Ni3Al4 (Ia-3d), Ni 2p3/2 level by HSE06 => Fermi-referenced EB 851.04 eV
Ti8CN7 (Fm-3m), C 1s level, reference: graphite, in space group 194 by r2SCAN => Fermi-referenced EB 282.06 eV, XPS chemical shift -2.34 eV, core-level shift in the initial-state approximation -1.09 eV, final-state contribution to the CLS -1.25 eV
TiCu2 (Cmcm), Ti 2p core level, reference: titanium, in space group 194 by r2SCAN => Fermi-referenced EB 453.75 eV, XPS chemical shift -0.05 eV, core-level shift in the initial-state approximation 0.33 eV, final-state contribution to the CLS -0.38 eV
Sr2Nb5O9 (P4/mmm), Sr 3d level, reference: strontium, in space group 225 by r2SCAN => Fermi-referenced EB 135.10 eV, XPS chemical shift 0.90 eV, core-level shift in the initial-state approximation -0.26 eV, final-state contribution to the CLS 1.16 eV
L12 Ni3Si, Si 2p level, reference: silicon, in space group 227 by r2SCAN => Fermi-referenced EB 99.65 eV, XPS chemical shift 0.86 eV, core-level shift in the initial-state approximation 0.98 eV, final-state contribution to the CLS -0.12 eV
Ti5Ge4 (Pnma), Ge 3d level, reference: germanium, in space group 227 by r2SCAN => Fermi-referenced EB 28.33 eV, XPS chemical shift -1.03 eV, core-level shift in the initial-state approximation -0.77 eV, final-state contribution to the CLS -0.26 eV
La4FeBi2 (I4/mmm), Bi 4f core level, reference: bismuth, in space group 166 by r2SCAN => Fermi-referenced EB 156.52 eV, XPS chemical shift -0.48 eV, core-level shift in the initial-state approximation -0.46 eV, final-state contribution to the CLS -0.02 eV
AlB2 (P6/mmm), Al 2p level, reference: aluminium, in space group 225 by r2SCAN => Fermi-referenced EB 74.14 eV, XPS chemical shift 1.44 eV, core-level shift in the initial-state approximation 1.33 eV, final-state contribution to the CLS 0.11 eV